{"compound": "CuCl2", "space_group": "Pnnm, orthorhombic", "method": "DFT (LDA)", "remark": "doubtful", "conventional cell volume [Å³]": 117.3, "number of formula units Z": 2}
{"compound": "Pb3SnSe4", "space_group": "P4/mmm, tetragonal", "method": "GFN1-xTB (tight binding)", "conventional cell volume (8 atoms) [Å³]": 200.0}
{"compound": "Na2TlPuI6", "space_group": "R3, rhombohedral", "method": "r²SCAN+U", "conventional cell volume (hexagonal axes) [Å³]": 1280, "number of formula units Z": 3}
{"compound": "TaNbSi2As2", "space_group": "P4mm", "method": "PET-OMat-S (machine-learned potential)", "conventional cell volume [Å³]": 98.26, "number of formula units Z": 1, "volume per atom [Å³]": 16.38}
{"compound": "ZrSn3S8", "space_group": "P2/m", "method": "MACE-MPA-0+D3(BJ) (machine-learned potential)", "conventional cell volume [Å³]": 266.1, "number of atoms in the cell": 12, "volume per atom [Å³]": 22.18}
{"compound": "Li2GeO3", "space_group": "Cmc21, orthorhombic", "method": "r²SCAN+D3", "conventional cell volume (24 atoms) [Å³]": 248.9, "volume per atom [Å³]": 10.37}
{"compound": "FeIr2Ni", "space_group": "I-4m2, tetragonal", "method": "DFT (PBEsol)", "conventional cell volume (Z = 2) [Å³]": 99.47, "volume per atom [Å³]": 12.43}
{"compound": "HfNbSn2O8", "space_group": "P-4m2", "method": "DFT (PBE)", "conventional cell volume [Å³]": 139.6, "number of formula units Z": 1}
{"compound": "MgPtIn", "space_group": "F-43m, cubic", "method": "PET-OMAD-S (machine-learned potential)", "conventional cell volume [Å³]": 250.4, "number of atoms in the cell": 12}
{"compound": "PtNi", "space_group": "P213, cubic", "method": "r²SCAN+rVV10", "conventional cell volume [Å³]": 107.0, "number of atoms in the cell": 8}
{"compound": "Sc6Se5", "space_group": "C2/m", "method": "DFT (r2SCAN)", "conventional cell volume (Z = 2) [Å³]": 467.7, "volume per atom [Å³]": 21.26}
{"compound": "TaNbS2", "space_group": "P-31m, trigonal", "method": "DFT (r2SCAN)", "conventional cell volume [Å³]": 185.2, "number of formula units Z": 3}
{"compound": "SrBiSeS", "space_group": "R3m", "method": "WC", "conventional cell volume (hexagonal axes, 12 atoms) [Å³]": 334.7}
{"compound": "La2Co2S5", "space_group": "Cmc21, orthorhombic", "method": "r²SCAN+rVV10", "conventional cell volume [Å³]": 732.2, "number of formula units Z": 4}
{"compound": "ThTiBr4Cl4", "space_group": "I-4, tetragonal", "method": "r²SCAN+rVV10", "conventional cell volume [Å³]": 622.6, "number of atoms in the cell": 20}
{"compound": "Cd4HgSe5", "space_group": "I-4m2, tetragonal", "method": "CHGNet 0.3.0 (machine-learned potential)", "conventional cell volume [Å³]": 602.0, "number of formula units Z": 2}
{"compound": "Sr2InNbO6", "space_group": "P21/c", "method": "hybrid DFT (HSE06)", "conventional cell volume [Å³]": 266.8, "number of formula units Z": 2}
{"compound": "cubic PbZrO3", "method": "DFT (r2SCAN)", "conventional cell volume (5 atoms) [Å³]": 72.07}
{"compound": "RhPb", "space_group": "P6/mmm, hexagonal", "method": "BEEF-vdW", "conventional cell volume [Å³]": 133.0, "number of formula units Z": 3}
{"compound": "La3Rh2In3", "space_group": "P-62m, hexagonal", "method": "MS2", "conventional cell volume (Z = 1) [Å³]": 199.7}
{"compound": "ScBiO3", "space_group": "R3c, rhombohedral", "method": "WC", "conventional cell volume (hexagonal axes) [Å³]": 406.3, "number of atoms in the cell": 30, "volume per atom [Å³]": 13.54}
{"compound": "AlB2-type YB2", "space_group": "P6/mmm, hexagonal", "method": "DFT (PBE)", "conventional cell volume [Å³]": 36.25, "number of atoms in the cell": 3}
{"compound": "Ga2AlN2P", "space_group": "Imm2, orthorhombic", "method": "MACE-MPA-0 (machine-learned potential)", "conventional cell volume (Z = 2) [Å³]": 168.4}
{"compound": "RuRh4Pd2", "space_group": "R-3m", "method": "DFT (PBEsol)", "conventional cell volume (hexagonal axes) [Å³]": 289.0, "number of formula units Z": 3}